Simulation summary

Bi25VO40 [C2] / r2SCAN shifted to the HSE06 gap / refractive index in the long-wavelength limit 2.36 / high-frequency relative permittivity 5.55 / RI at 589 nm 2.47 / birefringence in the long-wavelength limit 0.003 / optical anisotropy Δn (589 nm) 0.004 / Abbe value 16
Mg2PdF8 [C2/m] / r2SCAN shifted to the HSE06 gap / refractive index in the long-wavelength limit 1.63 / high-frequency relative permittivity 2.67 / RI at 589 nm 1.67 / birefringence in the long-wavelength limit 0.076 / optical anisotropy Δn (589 nm) 0.082 / Abbe value 29
CsLiCdF4 [P2_1/m] / r2SCAN shifted to the HSE06 gap / refractive index in the long-wavelength limit 1.51 / high-frequency relative permittivity 2.27 / RI at 589 nm 1.52 / birefringence in the long-wavelength limit 0.012 / optical anisotropy Δn (589 nm) 0.012 / Abbe value 76
potassium metastannate (K2SnO3) [Pnma] / r2SCAN shifted to the HSE06 gap / refractive index in the long-wavelength limit 1.71 / high-frequency relative permittivity 2.94 / RI at 589 nm 1.75 / birefringence in the long-wavelength limit 0.034 / optical anisotropy Δn (589 nm) 0.039 / Abbe value 31
RbLiScF5 [C2/c] / r2SCAN shifted to the HSE06 gap / refractive index in the long-wavelength limit 1.41 / high-frequency relative permittivity 1.99 / RI at 589 nm 1.42 / birefringence in the long-wavelength limit 0.022 / optical anisotropy Δn (589 nm) 0.023 / Abbe value 91
CsPb2MoF8 [P-1] / r2SCAN+U shifted to the HSE06 gap / refractive index in the long-wavelength limit 1.71 / high-frequency relative permittivity 2.94 / RI at 589 nm 1.75 / birefringence in the long-wavelength limit 0.060 / optical anisotropy Δn (589 nm) 0.068 / Abbe value 29
NaPbInCl6 [P-31c] / r2SCAN shifted to the HSE06 gap with spin–orbit coupling / refractive index in the long-wavelength limit 1.90 / high-frequency relative permittivity 3.59 / RI at 589 nm 1.96 / birefringence in the long-wavelength limit 0.014 / optical anisotropy Δn (589 nm) 0.016 / Abbe value 19
MgTaF6 [C2/m] / r2SCAN shifted to the HSE06 gap / refractive index in the long-wavelength limit 1.46 / high-frequency relative permittivity 2.12 / RI at 589 nm 1.48 / birefringence in the long-wavelength limit 0.010 / optical anisotropy Δn (589 nm) 0.012 / photon energy hν at the 1 per micron onset of direct absorption 2.42 eV
CuZnBr3 [C2/m] / r2SCAN+rVV10 shifted to the HSE06 gap / refractive index in the long-wavelength limit 1.94 / high-frequency relative permittivity 3.76 / RI at 589 nm 1.99 / birefringence in the long-wavelength limit 0.058 / optical anisotropy Δn (589 nm) 0.070 / Abbe value 24
Cs2Mg(SeO3)2 [R-3m] / r2SCAN shifted to the HSE06 gap / refractive index in the long-wavelength limit 1.78 / high-frequency relative permittivity 3.16 / RI at 589 nm 1.80 / birefringence in the long-wavelength limit 0.117 / optical anisotropy Δn (589 nm) 0.126 / Abbe value 43
BaSr2MnS4 [Cmcm] / r2SCAN+rVV10 shifted to the HSE06 gap / refractive index in the long-wavelength limit 2.14 / high-frequency relative permittivity 4.60 / RI at 589 nm 2.24 / birefringence in the long-wavelength limit 0.029 / optical anisotropy Δn (589 nm) 0.034 / Abbe value 16
Li3USn2S6 [C2/m] / r2SCAN shifted to the HSE06 gap / refractive index in the long-wavelength limit 2.80 / high-frequency relative permittivity 7.85 / RI at 589 nm 3.18 / birefringence in the long-wavelength limit 0.339 / optical anisotropy Δn (589 nm) 0.625 / photon energy hν at the 1 per micron onset of direct absorption 1.68 eV
HgInUBr6 [P-31c] / r2SCAN+U shifted to the HSE06 gap / refractive index in the long-wavelength limit 2.17 / high-frequency relative permittivity 4.72 / RI at 589 nm 1.77 / birefringence in the long-wavelength limit 0.129 / optical anisotropy Δn (589 nm) 0.374 / photon energy hν at the 1 per micron onset of direct absorption 1.38 eV
TlAg2RhF8 [P2/m] / r2SCAN shifted to the HSE06 gap / refractive index in the long-wavelength limit 1.91 / high-frequency relative permittivity 3.64 / RI at 589 nm 2.16 / birefringence in the long-wavelength limit 0.215 / optical anisotropy Δn (589 nm) 0.401 / photon energy hν at the 1 per micron onset of direct absorption 2.11 eV
ferric borate (FeBO3) [Pnma] / r2SCAN+U shifted to the HSE06 gap / refractive index in the long-wavelength limit 2.04 / high-frequency relative permittivity 4.16 / RI at 589 nm 2.13 / birefringence in the long-wavelength limit 0.032 / optical anisotropy Δn (589 nm) 0.037 / Abbe value 14 [measured: FeBO3 (calcite type, R-3c): refractive index 2.1 (single crystal, at 525 nm)]
C16H14NPS2 [Pc] / r2SCAN+rVV10 shifted to the HSE06 gap / refractive index in the long-wavelength limit 1.89 / high-frequency relative permittivity 3.59 / RI at 589 nm 1.97 / birefringence in the long-wavelength limit 0.179 / optical anisotropy Δn (589 nm) 0.231 / Abbe value 15
hexagonal gallium sesquisulfide [P6_1] / r2SCAN shifted to the HSE06 gap / refractive index in the long-wavelength limit 2.34 / high-frequency relative permittivity 5.48 / RI at 589 nm 2.45 / birefringence in the long-wavelength limit 0.010 / optical anisotropy Δn (589 nm) 0.014 / Abbe value 16 [measured: Ga2S3 (β, monoclinic, Cc): size of the birefringence 0.0239 (single crystal); Ga2S3 (γ, F-43m): electronic permittivity 5.8 (298 K, infrared reflectivity)]
NaPrP2S6 [P2_1/c] / r2SCAN shifted to the HSE06 gap / refractive index in the long-wavelength limit 2.33 / high-frequency relative permittivity 5.42 / RI at 589 nm 2.44 / birefringence in the long-wavelength limit 0.096 / optical anisotropy Δn (589 nm) 0.110 / Abbe value 17
FeCr2Se4 [C2/m] / r2SCAN shifted to the HSE06 gap / refractive index in the long-wavelength limit 3.47 / high-frequency relative permittivity 12.0 / RI at 589 nm 4.49 / birefringence in the long-wavelength limit 0.203 / photon energy hν at the 1 per micron onset of direct absorption 1.53 eV
SrAg2NpBr8 [P-1] / r2SCAN+rVV10 shifted to the HSE06 gap / refractive index in the long-wavelength limit 1.98 / high-frequency relative permittivity 3.90 / RI at 589 nm 2.16 / birefringence in the long-wavelength limit 0.099 / optical anisotropy Δn (589 nm) 0.316 / photon energy hν at the 1 per micron onset of direct absorption 2.08 eV
BaIn2Se4 [Fddd] / r2SCAN+rVV10 shifted to the HSE06 gap / refractive index in the long-wavelength limit 2.43 / high-frequency relative permittivity 5.90 / RI at 589 nm 2.62 / birefringence in the long-wavelength limit 0.178 / optical anisotropy Δn (589 nm) 0.236 / photon energy hν at the 1 per micron onset of direct absorption 2.70 eV
ordered AgI0.8Cl0.2 [R3m] / r2SCAN+rVV10 shifted to the HSE06 gap / refractive index in the long-wavelength limit 2.11 / high-frequency relative permittivity 4.47 / RI at 589 nm 2.25 / birefringence in the long-wavelength limit 0.014 / optical anisotropy Δn (589 nm) 0.013 / photon energy hν at the 1 per micron onset of direct absorption 2.27 eV
PbV2Cl6 [P-31m] / r2SCAN+U+rVV10 shifted to the HSE06 gap / refractive index in the long-wavelength limit 1.96 / high-frequency relative permittivity 3.85 / RI at 589 nm 2.02 / birefringence in the long-wavelength limit 0.006 / optical anisotropy Δn (589 nm) 0.010 / Abbe value 20